## indium arsenate (No. 63)
r²SCAN shifted to the HSE06 gap results
direct absorption onset at α = 1 μm⁻¹: 3.98 eV
computed offset of the absorption onset above the band gap: 0.49 eV
direct absorption onset at α = 10 μm⁻¹: 5.44 eV
direct optical absorption coefficient α at λ = 589 nm: 0.00 per μm
theoretical maximum power conversion efficiency of a 0.5 μm thick solar cell from direct absorption: 0.3 %

## YAl$_7$N$_8$ (yttrium aluminum nitride) (No. 8)
r²SCAN shifted to the HSE06 gap results
direct absorption onset at α = 1 μm⁻¹: 5.04 eV
computed offset of the absorption onset above the band gap: 0.51 eV
direct absorption onset at α = 10 μm⁻¹: 5.70 eV
direct optical absorption coefficient α at λ = 589 nm: 0.00 per μm
theoretical maximum power conversion efficiency of a 0.5 μm thick solar cell from direct absorption: 0.0 %

## K3LiCd2H8 (P-3m1)
r²SCAN shifted to the HSE06 gap results
direct absorption onset at α = 1 μm⁻¹: 5.30 eV
computed offset of the absorption onset above the band gap: 0.55 eV
direct absorption onset at α = 10 μm⁻¹: 5.44 eV
direct optical absorption coefficient α at λ = 589 nm: 0.00 per μm
theoretical maximum power conversion efficiency of a 0.5 μm thick solar cell from direct absorption: 0.0 %

## C$_7$H$_{11}$NO$_3$S (No. 9)
r²SCAN+rVV10 shifted to the HSE06 gap results
direct absorption onset at α = 1 μm⁻¹: 7.03 eV
computed offset of the absorption onset above the band gap: 0.25 eV
direct absorption onset at α = 10 μm⁻¹: 8.31 eV
direct optical absorption coefficient α at λ = 589 nm: 0.00 per μm
theoretical maximum power conversion efficiency of a 0.5 μm thick solar cell from direct absorption: 0.0 %